HfZr2In (P4/mmm) was studied in r2SCAN, where its principal EFG component Vzz at the Hf site equals -9.89 ×10²¹ V/m², its ηQ(Hf) equals 0.00, its unsigned quadrupole coupling constant (QCC) of Hf equals 806 MHz, its frequency of the uppermost Hf NQR line equals 173 MHz, its principal EFG component Vzz at the Zr site equals -2.97 ×10²¹ V/m² and its ηQ(Zr) equals 0.00.